Computed values

CoPtV in No. 63
functional: DFT-r2SCAN
average volume per atom: 13 A^3/atom